1. O1-CoO2 (space group P-3m1): LDA+U (remark: other calculations of this phase find no net moment) magnetic moment per formula unit 1.00 μB
2. Sc2SeS2 (space group Immm): r²SCAN+rVV10 magnetic moment per formula unit 0.00 μB
3. BaCdSe2 (space group Pnma): HSEsol magnetic moment per formula unit 0.00 μB
4. Sn$_2$Pb$_4$CaSr (space group P4/mmm, No. 123): r2SCAN magnetic moment per formula unit 0.00 μB
5. W$_2$K$_3$Cl$_9$ (space group P6$_3$/m, No. 176): HSEsol magnetic moment per formula unit 0.00 μB
6. MnYAs (space group P4/nmm, No. 129): r2SCAN magnetic moment per formula unit 3.30 μB
7. AlRh$_2$H$_2$ (space group I4/mmm, No. 139): PBE magnetic moment per formula unit 0.00 μB
8. AgFe$_3$ (space group Pm-3m, No. 221): r2SCAN magnetic moment per formula unit 8.35 μB
9. NiSO$_4$ (space group Pnma, No. 62): r²SCAN+U magnetic moment per formula unit 0.00 μB
10. CoNiW2O8 (space group C2/m): PBE+U (remark: another spin order may be lower) magnetic moment per formula unit 5.00 μB
11. CuLi$_2$Br$_4$ (space group C2/m, No. 12): r2SCAN magnetic moment per formula unit 0.00 μB
12. RbBr$_2$Cl (space group P4mm, No. 99): r²SCAN+rVV10 magnetic moment per formula unit 0.00 μB